First-principles data

- BiPtS in P213: r2SCAN distance to the convex hull 57 meV/atom, cohesive energy Ec 4.00 eV/atom, electronic DOS g(EF) 0.47 per eV per atom, bare Sommerfeld coefficient 3.36 mJ/(mol K²), density ρ 11.3 g/cm^3, formation energy E_f calculated with spin–orbit coupling (SOC) -0.293 eV/atom
- Tl5AmS4 in C2/m: r2SCAN+rVV10 distance to the convex hull 24 meV/atom, cohesive energy Ec 3.48 eV/atom, electronic DOS g(EF) 0.20 per eV per atom, bare Sommerfeld coefficient 4.6 mJ/(mol K²), density ρ 8.09 g/cm^3, formation energy E_f calculated with spin–orbit coupling (SOC) -0.762 eV/atom
- PtNi4 in I4/m, tetragonal: r2SCAN distance to the convex hull 5 meV/atom, cohesive energy Ec 4.92 eV/atom, electronic DOS g(EF) 1.11 per eV per atom, bare Sommerfeld coefficient 13.10 mJ/(mol K²), density ρ 12.3 g/cm^3, formation energy E_f calculated with spin–orbit coupling (SOC) -0.065 eV/atom
- Pt3Ir2V3 in Immm, orthorhombic: r2SCAN distance to the convex hull 60 meV/atom, cohesive energy Ec 6.22 eV/atom, electronic DOS g(EF) 0.63 per eV per atom, bare Sommerfeld coefficient 11.84 mJ/(mol K²), density ρ 16.3 g/cm^3, formation energy E_f calculated with spin–orbit coupling (SOC) -0.554 eV/atom
- CuPt6Hf in P4/mmm, tetragonal: r2SCAN distance to the convex hull 0.0 meV/atom, cohesive energy Ec 6.20 eV/atom, electronic DOS g(EF) 0.88 per eV per atom, bare Sommerfeld coefficient 16.64 mJ/(mol K²), density ρ 19.22 g/cm^3, formation energy E_f calculated with spin–orbit coupling (SOC) -0.630 eV/atom
- MoVNbTi in F-43m, cubic: r2SCAN distance to the convex hull 27 meV/atom, cohesive energy Ec 5.42 eV/atom, electronic DOS g(EF) 0.84 per eV per atom, bare Sommerfeld coefficient 7.88 mJ/(mol K²), density ρ 7.36 g/cm^3
- Al2NiY6 in P-62m, hexagonal: r2SCAN distance to the convex hull 31 meV/atom, cohesive energy Ec 4.36 eV/atom, electronic DOS g(EF) 0.72 per eV per atom, bare Sommerfeld coefficient 15.21 mJ/(mol K²), density ρ 4.48 g/cm^3
- ZnMo in P21/m, monoclinic: r2SCAN distance to the convex hull 98 meV/atom, cohesive energy Ec 3.51 eV/atom, electronic DOS g(EF) 0.40 per eV per atom, bare Sommerfeld coefficient 1.88 mJ/(mol K²), density ρ 9.10 g/cm^3